First-principles data

Compound	Space group	Method	Lowest Γ-point phonon frequency excluding acoustic modes (imaginary reported as negative) [1/cm]	⟨ε∞⟩	Isotropically averaged refractive index n(λ → ∞)	Birefringence Δn (ne − no)
LuScB2O6	R-3	DFT-PBEsol	123.0	3.724	1.930	-0.096